1. trigonal AlB2N2P in P3m1, trigonal: MACE-MPA-0 (machine-learned potential) formation energy from the elements -0.62 eV/atom
2. triclinic N4OU5 in P-1, triclinic: DFT-r2SCAN formation energy from the elements -1.75 eV/atom
3. CdIn2Te2Se2 in C2: DFT-r2SCAN formation energy from the elements -0.61 eV/atom
4. CrB-type scandium monosilicide: DFT-PBE formation energy from the elements -0.84 eV/atom
5. SrGa2Cl8 in I-4: r2SCAN+rVV10 formation energy from the elements -1.82 eV/atom
6. tetragonal CCa2NNi2 in P4/mmm, tetragonal: r2SCAN+rVV10 formation energy from the elements -0.38 eV/atom
7. cubic Li4N3PZn4 in P-43m, cubic: DFT (LDA) formation energy from the elements -0.40 eV/atom
8. orthorhombic BaCuScSe3 in Cmcm, orthorhombic: r2SCAN+rVV10 formation energy from the elements -1.75 eV/atom
9. Zr2Rh2In in P4/mbm: DFT-r2SCAN formation energy from the elements -0.79 eV/atom
10. monoclinic Be2Cl6KLi in C2/c, monoclinic, without spin polarization: DFT-PBE formation energy from the elements -1.65 eV/atom
11. RbPr2CuSe4 in Cmcm: DFT-PBE formation energy from the elements -1.50 eV/atom
12. orthorhombic cadmium germanium phosphide in Pna2_1, orthorhombic: DFT-r2SCAN formation energy from the elements -0.17 eV/atom; vs lab value: CdGeP2 (I-42d): formation enthalpy -97.2 kJ/mol
13. CeMg2Si2 in P4/mmm: DFT-PBE formation energy from the elements -0.43 eV/atom
14. rhombohedral BBe2CN in R3m, rhombohedral: DFT-HSE06 formation energy from the elements -0.65 eV/atom
15. monoclinic AcNb2O8Y in C2, monoclinic: DFT-r2SCAN formation energy from the elements -3.41 eV/atom
16. CaEr2Hg6 in P6/mmm: DFT-PBEsol formation energy from the elements -0.52 eV/atom